Crystal & Symmetry & Theory & Result \\
\hline
NaK2Rb2F5 & C2/m, #12 & DFT-r2SCAN & lowest optical phonon at the zone centre (negative if imaginary) 73.49 cm⁻¹; mean electronic relative permittivity 1.986; long-wavelength refractive index (mean over directions) 1.409 \\
Mg4CrSTe4 & I-4, #82 & PBEsol+DMFT & largest lasting moment of a d shell in the paramagnet 4.102 μB; largest instantaneous moment of a d shell 4.182 μB \\